We ran r2SCAN meta-GGA on W5Si3-type pentavanadium trisilicide and found that its net moment per formula unit is 0.00 μB.

We ran DFT-LDA on FeNi in R-3m and found that its net moment per formula unit is 2.91 μB.

We ran r2SCAN+D3(BJ)+SOC on Zr2VS2Se4 in P3m1 (remark: another spin order may be lower) and found that its net moment per formula unit is 1.06 μB.

We ran DFT-LDA on beta-titanium tribromide and found that its net moment per formula unit is 0.18 μB.